Th-Co compound Th7Co3 [P63mc, No. 186] / DFT (r2SCAN) / ω_p 2.00 eV / RMS Fermi velocity 1.85 ×10⁵ m/s / λ × ρ_0 24.7 ×10⁻¹⁶ Ω m² / ω_p,min 1.84 eV / maximum plasma energy ħω_p 2.08 eV / figure of merit ρλ along the optimal transport axis 23.6 ×10⁻¹⁶ Ω m²
ordered In0.25Ga0.75As0.25Sb0.75 [Amm2, No. 38], at the lattice parameters of InAl3AsSb3 / DFT (r2SCAN) / optical transition energy (median) 3.122 eV
titanium tin boride Ti3SnB [Pm-3m, No. 221] / DFT (r2SCAN) / ε_2^inter(3 eV) 16 / ε_2^inter(5 eV) 13
La-Zn-In compound LaZn4In [Cmmm, No. 65] / hybrid DFT (HSE06) / lowest Γ-point phonon frequency excluding acoustic modes (imaginary reported as negative) 57.96 cm-1
NaUI4Cl2 [C2] / r2SCAN+U / nearest-neighbour U–Cl distance 2.54 Å / nearest-neighbour Na–Cl distance 2.90 Å / nearest-neighbour U–I distance 2.93 Å
copper manganese titanium sulfide Cu2MnTiS4 [Fmm2, No. 42] / hybrid DFT (HSE06) / formation enthalpy -0.97 eV atom⁻¹
NH4Be2(BO3)F2 [R3] / r2SCAN+rVV10 / electron DOS mass m_de 0.57 mₑ / effective density of states at the conduction band edge at room temperature 1.1e+19 cm^-3 / splitting between the lowest and second-lowest conduction bands 2.04 eV / valence-band hole effective mass 3.9 mₑ / DOS effective mass m*_DOS (holes) 7.0 mₑ / valence-band effective DOS at room temperature 4.7e+20 cm^-3
PtO2N2 [R-3m], F on O's site, in equilibrium with the phases into which the crystal would decompose / r2SCAN+rVV10 with HSE06 band edges / defect formation energy ΔH_D,q (q = +1, E_F = E_V) -0.33 eV / defect formation energy ΔH_D,q (q = 0, E_F = E_V) 1.08 eV / defect formation energy ΔH_D,q (q = -1, E_F = E_V) 3.69 eV
plutonium germanide PuGe3 [Pm-3m, No. 221] / DFT (r2SCAN) / rigidity modulus 47 GPa
Ag-Cu-Ga compound Ag2CuGa2 [I4mm, No. 107] / DFT-PBEsol / lowest Γ-point phonon frequency excluding acoustic modes (imaginary reported as negative) 80.09 cm-1
silver indium chromium selenide AgInCr4Se8 [F-43m, No. 216] / r2SCAN and HSE06 (remark: signs depend on the cell's orientation) / piezoelectric matrix element e14 (stress-charge form) -0.02 C/m²
Ti2WNbRu4 [P4/mmm] / r2SCAN+D3(BJ) / volume per atom 14.7 Å3/atom
strontium gallium germanide Sr2Ga3Ge [Pmm2, No. 25] / DFT (r2SCAN) / elastic stiffness C11 134 GPa / elastic stiffness C12 12.8 GPa / elastic stiffness C13 30.0 GPa / elastic stiffness C22 88.0 GPa / elastic stiffness C23 12.4 GPa / elastic stiffness C33 139 GPa
cubic yttrium(III) oxide, germanium–silicon complex (GeY–SiY) / PBE0 / (+2/+3) level relative to the valence band maximum 0.94 eV / (0/+2) level relative to the valence band maximum 3.69 eV / (−2/0) level relative to the valence band maximum 5.32 eV
Rh3Bi2S2 [C2/m] / DFT (r2SCAN) / bulk modulus B_0 70 GPa
Sr-Ga-Bi compound SrGaBi [Pnma, No. 62] / r2SCAN+rVV10 / opaque-surface solar absorptance α_sol 52 % / luminous transmittance of a 10 nm thick film 23 % / spectral width of the hyperbolic regime 0.00 eV / average interband ε₂ between 800 and 2500 nm 17
titanium gallium carbide Ti3GaC [Pm-3m, No. 221] / PET-OMat-S (machine-learned potential) / isotropic aggregate V_P 7.129 km/s / transverse wave speed c_T in a polycrystalline solid 4.065 km/s / Debye temperature Θ_D from the average sound velocity 552.6 K
thorium nitride fluoride (ThNF) [R-3m, No. 166] / r2SCAN with HSE06 band edges / Fermi-level limit for hole doping measured upward from the top of the valence band 0.84 eV / n-type pinning energy below the conduction band minimum 0.18 eV
UO3 [Pm-3m], interstitial Cu / r2SCAN with HSE06 band edges (remark: further charges may be stable; The perfect crystal gains by a distortion that a defect or a carrier set off in another calculation, so it is probably unstable at 0 K, and these numbers are for the undistorted form) / (+2/+3) level's depth below the conduction band minimum 2.22 eV / (+1/+2) level relative to the valence band maximum 2.02 eV / (+1/+2) level's depth below the conduction band minimum 1.22 eV / (0/+1) level relative to the valence band maximum 2.31 eV / (0/+1) level's depth below the conduction band minimum 0.93 eV
ordered Mg0.5Cd0.5SnAs2 [I-4, No. 82] / r2SCANh / calculated VBM–CBM gap 0.91 eV
ordered MgSe0.5S0.5 [R-3m, No. 166], n-type carriers / r2SCAN + spin-orbit coupling / thermopower S with 1e+18 carriers/cm³ at 900 K -593 μV K⁻¹ / thermopower S with 1e+19 carriers/cm³ at 900 K -396 μV K⁻¹ / thermopower S with 1e+20 carriers/cm³ at 900 K -206 μV K⁻¹ / thermopower S with 1e+21 carriers/cm³ at 900 K -68 μV K⁻¹
SnGeSSe3 [P3m1], +1.6% biaxial strain in the (0001) plane / HSE06+D3 / unit cell dimension a 3.713 Å / cell length c 24.66 Å / ρ 5.191 g/cm3 / nearest-neighbor distance averaged over all atoms 2.598 Å / min. S–1NN distance 2.503 Å / longest S bond length in the first coordination shell 2.581 Å
thallium strontium iron chloride TlSrFe2Cl8 [C2/m, No. 12] / r2SCAN+U+rVV10 / Fermi-level DOS including spin-orbit effects 0.70 per eV per atom
Nb-W compound NbW3 [Immm, No. 71] / DFT (r2SCAN) / ρ 16.38 g/cm3 / E_compound − E_competing phases 11 meV atom⁻¹ / atomisation energy per atom 7.64 eV atom⁻¹ / total DOS at the Fermi energy 0.38 per eV per atom
hafnium(IV) chloride (HfCl4) [P2/c, No. 13], 300 K / r2SCAN+rVV10 / size of cubic forces relative to harmonic forces in per cent for classical thermal motion 19 / four-phonon scattering as a percentage of all scattering of heat-carrying phonons 20 / percentage contribution of tunneling to thermal conductivity 12
SrAg2SnSi [I4mm] / DFT (r2SCAN) / reflectivity at 450 nm 45 % / reflectivity at 550 nm 42 % / reflectivity at 633 nm 35 % / reflectivity at 650 nm 34 %
NiInIO6 [P42nm, No. 102] / DFT (r2SCAN) / Ni-projected spin moment magnitude from a calculation with spin-orbit coupling 1.65 μB
TiMo3S6Te2 [P3m1, No. 156], (0001) plane strained biaxially by +1.5% / r2SCAN+D3(BJ) / lowest Γ-point phonon frequency excluding acoustic modes (imaginary reported as negative) 17.62 cm-1
beta-trilithium phosphate, substitutional nitrogen impurity at the oxygen site (NO) (site 3 of 3), 1 out of 16 / GW (G₀W₀@r2SCAN) / calculated occupied-unoccupied gap 4.158 eV
nickel silver zinc fluoride Ni2AgZnF8 [Cmmm, No. 65] / DFT (r2SCAN) (remark: not the ground state; doubtful: the average over energy may be far from the value at the Fermi level itself, and can even change the other way) / density of states within about 0.4 eV of the Fermi energy 0.477 states/eV per atom / electron spin polarization in an energy window around E_F -38.52 %
Mg3Se2S [Cc, No. 9] / r2SCAN+rVV10 / rigidity modulus 18.2 GPa / Young's modulus (Y) 49.2 GPa / Poisson's ratio 0.35 / ρ 2.93 g/cm3 / bulk modulus (K) 54.0 GPa / universal elastic anisotropy index 1.4
cubic ScNiBi(110)/monoclinic As2Se3(010) / r2SCAN+rVV10 / work of interfacial separation 1.20 J/m² / shortest nearest-neighbor distance across the interface 2.35 Å / interface dipole potential step ΔV -0.57 eV